First-principles data

Calculations on Sr2GaGe (space group P21/m) with r²SCAN yield a modulus of rigidity of 28.9 GPa, a tensile modulus of 69.2 GPa, a lateral contraction ratio ν of 0.20, a density ρ of 4.42 g/cm^3, a bulk modulus B of 38.1 GPa and a universal anisotropic index of 0.15.